DFT (PBEsol) predicts that trigonal Pb₂MgSe₃ (P3̄m1, no. 164) (-2.4% equibiaxial strain in (0001)) has a calculated VBM–CBM gap of 0.0 eV. r2SCAN+U predicts that monoclinic Co₂K₃F₇ (C2, no. 5) has a calculated VBM–CBM gap of 3.9 eV. r2SCAN+rVV10 gives monoclinic C₁₂H₁₃BN₈ (P2₁, no. 4) a calculated VBM–CBM gap of 4.3 eV. hybrid DFT (HSE06) gives Cs2Hg3Sn2S8 (P-1) a calculated VBM–CBM gap of 2.6 eV. DFT (r2SCAN) predicts that tetragonal Hf₂Sc₃Si₄ (P4₁2₁2, no. 92) has a calculated VBM–CBM gap of 0.0 eV. r2SCAN+rVV10 predicts that C14H14AgN5O2 (P2/c) has a calculated VBM–CBM gap of 1.4 eV. r2SCANh gives monoclinic Pb₂O₃ (P2₁/c, no. 14) a calculated VBM–CBM gap of 2.0 eV. PBEsol+DMFT gives tetragonal Ti₂CuAs₃ (P4̄m2, no. 115) a calculated VBM–CBM gap of 0.0 eV. hybrid DFT (HSE06) gives Rh2CuAl9 (P-3m1) a calculated VBM–CBM gap of 0.0 eV. r2SCAN+rVV10 predicts that hexagonal In₂SrP₂ (P6₃/mmc, no. 194) has a calculated VBM–CBM gap of 0.8 eV. hybrid DFT (HSE06) predicts that triclinic W₄Sc₃CoY₄O₂₄ (P1, no. 1) has a calculated VBM–CBM gap of 3.5 eV. r2SCAN+U gives monoclinic NiCuLa₄O₈ (C2/m, no. 12) a calculated VBM–CBM gap of 1.9 eV.